{"formula": "VZr₂S₂Se₄", "sg": "P3m1", "xc": "rVV10", "remark": "another spin order may be lower", "M_tot per f.u. [μ_B]": 1.07}
{"formula": "Cu₃MgO₆H₆Cl₂", "sg": "P3̄m1", "xc": "B3LYP", "M_tot per f.u. [μ_B]": 3.00}
{"formula": "Ag4Al3Si3O12Cl", "sg": "P-43n", "xc": "DFT-r2SCAN", "M_tot per f.u. [μ_B]": 0.00}
{"formula": "KReCl5F", "sg": "I4mm", "xc": "DFT-r2SCAN", "remark": "another spin order may be lower", "M_tot per f.u. [μ_B]": 2.0}
{"formula": "CoSO4", "sg": "Cmcm", "xc": "r2SCAN+U", "M_tot per f.u. [μ_B]": 0.00}
{"formula": "TiAl9", "sg": "Cmmm", "xc": "DFT-r2SCAN", "M_tot per f.u. [μ_B]": 0.00}
{"formula": "AgTi₂", "sg": "Cmcm", "xc": "DFT-r2SCAN", "remark": "other calculations of this phase find no net moment", "M_tot per f.u. [μ_B]": 1.04}
{"formula": "Tl2MoF5", "sg": "C2/c", "xc": "r2SCAN+U", "M_tot per f.u. [μ_B]": 0.00}
{"formula": "Ga₃S₇", "sg": "Cc", "xc": "r2SCAN+rVV10", "M_tot per f.u. [μ_B]": 0.00}
{"formula": "SnCuCa", "sg": "P6₃/mmc", "xc": "DFT-r2SCAN", "M_tot per f.u. [μ_B]": 0.00}
{"formula": "Ni₂CoFe₄", "sg": "R3̄m", "xc": "DFT-r2SCAN", "M_tot per f.u. [μ_B]": 14.9}
{"formula": "Pt₂CuSrO₆", "sg": "Cmmm", "xc": "DFT-r2SCAN", "M_tot per f.u. [μ_B]": 0.00}
{"formula": "V₄GaO₁₀", "sg": "C2/m", "xc": "DFT-r2SCAN", "remark": "the magnetic order is undecided", "M_tot per f.u. [μ_B]": 0.00}
{"formula": "Ruddlesden-Popper Sr2TiO4", "sg": "I4/mmm", "xc": "DFT-HSE06", "M_tot per f.u. [μ_B]": 0.00}
{"formula": "Ni₁₂ScB₆", "sg": "Cmc2₁", "xc": "DFT-PBEsol", "M_tot per f.u. [μ_B]": 0.00}
{"formula": "In₃Ni₂Lu₁₂", "sg": "I4/mmm", "xc": "DFT-r2SCAN", "M_tot per f.u. [μ_B]": 0.00}
{"formula": "RhCoCl₆", "sg": "R3̄", "xc": "rMS-RPBEl", "remark": "another spin order may be lower", "M_tot per f.u. [μ_B]": 3.92}
{"formula": "CrSbSe₃", "sg": "Pnma", "xc": "DFT-r2SCAN", "M_tot per f.u. [μ_B]": 3.0}
{"formula": "Rb₂Si₃B₂O₁₀", "sg": "Cc", "xc": "DFT-r2SCAN", "M_tot per f.u. [μ_B]": 0.00}
{"formula": "K2TaAsO6", "sg": "Fm-3m", "xc": "DFT-r2SCAN", "M_tot per f.u. [μ_B]": 0.00}
{"formula": "Ni₄YbSi", "sg": "Cmmm", "xc": "DFT-PBEsol", "M_tot per f.u. [μ_B]": 0.00}
{"formula": "MnLi₆O₄", "sg": "P4₂/nmc", "xc": "r2SCAN+U", "M_tot per f.u. [μ_B]": 0.00}
{"formula": "Bi₂Ti₆P", "sg": "P6̄2m", "xc": "DFT-r2SCAN", "M_tot per f.u. [μ_B]": 0.00}
{"formula": "HgCuBa₂O₄", "sg": "P4/mmm", "xc": "DFT-r2SCAN", "M_tot per f.u. [μ_B]": 0.00}